DFT results

We ran r²SCAN on Ba3SrPb2O6 (P-3m1) and found that its cell volume V is 247.0 Å³ and its number of atoms in the cell is 12. We ran r²SCAN+U on CsCoF4 (P4/mbm) and found that its cell volume V is 194.2 Å³, its number of formula units Z is 2 and its volume per atom is 16.18 Å³. We ran r²SCAN+D3(BJ) on scandium tantalate (P-4m2) and found that its cell volume V (6 atoms) is 62.47 Å³ and its volume per atom is 10.41 Å³. When Sc2In2AlN5 (R3m) is calculated with GGA-PBEsol, the cell volume V (hexagonal axes) is 334.6 Å³ and the number of atoms in the cell is 30. When Nb4Ru5Co (C2/m) is calculated with GGA-PBEsol, the cell volume V (20 atoms) is 295.3 Å³ and the volume per atom is 14.77 Å³. When Ta3Ir5 (Amm2) is calculated with OFR2, the cell volume V (Z = 2) is 244.1 Å³ and the volume per atom is 15.25 Å³. When InB4P3Sb2 (Cm) is calculated with r²SCAN+rVV10, the cell volume V is 333.8 Å³ and the number of formula units Z is 2. When Si4Ge3C (P-43m) is calculated with RPBE, the cell volume V is 149.9 Å³ and the number of formula units Z is 1. When Ta8N13 (C2/m) is calculated with r²SCAN, the cell volume V (Z = 2) is 538.0 Å³. We ran GGA-PBEsol on Ga2InAsS3 (Cm) and found that its cell volume V (Z = 2) is 329.9 Å³ and its volume per atom is 23.57 Å³. When InAlAsBi (Pmm2) is calculated with GGA-PBE, the cell volume V (4 atoms) is 124.0 Å³ and the volume per atom is 31.00 Å³. When TiMoTe4 (P-6m2) is calculated with rev-vdW-DF2, the cell volume V (Z = 1) is 156.5 Å³. When Zr5Cu3 (P4/mmm) is calculated with MS-PBEl, the cell volume V (8 atoms) is 149.7 Å³. We ran PBE+U on Ca3Co3B4O12 (R3) and found that its cell volume V (hexagonal axes) is 802.6 Å³ and its number of formula units Z is 3. We ran r²SCAN on ordered ScTe0.5Se0.5 (P4/mmm) and found that its cell volume V is 92.67 Å³ and its number of atoms in the cell is 4. We ran MACE-MPA-0 (machine-learned potential) on SnSiO4 (P6_3mc) and found that its cell volume V is 274.9 Å³ and its number of formula units Z is 2. When BaRuCoAs2 (I-4m2) is calculated with MACE-MPA-0 (machine-learned potential), the cell volume V is 212.5 Å³ and the number of atoms in the cell is 10. We ran GGA-PBEsol on ZnHgF3 (R-3c) and found that its cell volume V (hexagonal axes) is 397.1 Å³ and its number of atoms in the cell is 30. We ran MACE-MPA-0 (machine-learned potential) on Ir6CoGa5 (Immm) and found that its cell volume V is 335.0 Å³ and its number of atoms in the cell is 24. When Cu4Be (P4/mmm) is calculated with r²SCAN, the cell volume V is 107.2 Å³, the number of formula units Z is 2 and the volume per atom is 10.72 Å³. When Ni3BH2 (Cmcm) is calculated with r²SCAN, the cell volume V is 165.8 Å³, the number of formula units Z is 4 and the volume per atom is 6.910 Å³. When Sc3Rh2Pt (P4/mmm) is calculated with GGA-PBEsol, the cell volume V (Z = 1) is 99.41 Å³. When CrSb2O2Se3 (I4/mmm) is calculated with r²SCAN, the cell volume V (Z = 2) is 286.6 Å³. When Rb3Ag2AuCl6 (C2/m) is calculated with BEEF-vdW, the cell volume V is 1058 Å³ and the number of formula units Z is 2. We ran revTPSS on La2Pt3Si (Pmc2_1) and found that its cell volume V (Z = 2) is 247.4 Å³. We ran GGA-PBE on HgZnTeSe (P3m1) and found that its cell volume V (4 atoms) is 120.0 Å³ and its volume per atom is 29.99 Å³. We ran GGA-PBEsol on ordered Ga0.5Al0.5As (P3m1) and found that its cell volume V is 91.29 Å³ and its number of atoms in the cell is 4. We ran PET-OMat-S (machine-learned potential) on LaCo2NiCu2 (Cccm) and found that its cell volume V is 356.2 Å³, its number of formula units Z is 4 and its volume per atom is 14.84 Å³. We ran r²SCAN on CsLiCdSe2 (P2/m) and found that its cell volume V is 290.0 Å³ and its number of atoms in the cell is 10. When Cu2CdSiO4 (C2/m) is calculated with BEEF-vdW, the cell volume V is 196.1 Å³ and the number of formula units Z is 2. We ran LDA on Ti2RhAl5 (C2/m) and found that its cell volume V is 238.3 Å³ and its number of atoms in the cell is 16. When Ca2Fe2TaN5 (Pnma) is calculated with r²SCAN, the cell volume V is 566.8 Å³ and the number of atoms in the cell is 40.